{"formula": "YbThGe2O7", "sg": "C2", "xc": "r2SCAN", "absorption of a small sphere in water (400 to 700 nm) [μm²/μm³]": 3.9, "absorption of a small sphere in water (700 to 1350 nm) [μm²/μm³]": 4.8}
{"formula": "CeMo₂O₈", "sg": "P-3m1", "xc": "r²SCAN+rVV10", "hole mass (in the ab plane) [m_e]": 3.3, "hole mass (along c) [m_e]": 4.7}
{"formula": "Pt₆Cu₅", "sg": "P1", "xc": "r2SCAN", "resistivity times mean free path along worst axis [×10⁻¹⁶ Ω m²]": 20.9}
{"formula": "BaSrTa₂N₂S₄", "sg": "I4mm", "xc": "HSE06", "calculated smallest direct gap [eV]": 0.719}